DFT results

When CaMg₆Al in Amm2, #38 is calculated with r²SCAN, the unit-cell volume (Z = 2) is 377.1 Å³ and the volume per atom is 23.57 Å³. When Ga₂O₃ in Cc, #9 is calculated with PET-MAD-S 1.6 (machine-learned potential), the unit-cell volume is 265.1 Å³ and the number of atoms in the cell is 20. We ran r²SCAN on Sc2NS in R-3m and found that its unit-cell volume (hexagonal axes, Z = 3) is 171.8 Å³. When KAgIn in Cmcm, #63 is calculated with r²SCAN, the unit-cell volume is 358.2 Å³, the number of atoms in the cell is 12 and the volume per atom is 29.85 Å³.